Simulation summary

lithium gallium rhodium oxide LiGaRh4O8 [F-43m, #216]; DFT (r2SCAN) (remark: without LO-TO splitting); highest-frequency Γ mode without LO–TO splitting: 622 cm⁻¹
Ba4LaCrTi4O15 [Cmmm, #65]; r2SCAN+U (remark: has imaginary modes; without LO-TO splitting); highest-frequency Γ mode without LO–TO splitting: 739 cm⁻¹
gadolinium yttrium oxide GdYO3 [Pnma, #62]; DFT (r2SCAN) (remark: has imaginary modes; without LO-TO splitting); highest-frequency Γ mode without LO–TO splitting: 635 cm⁻¹
C5H5NO3 [Pnma, #62], at 1 GPa; rVV10 (remark: without LO-TO splitting); highest-frequency Γ mode without LO–TO splitting: 3138 cm⁻¹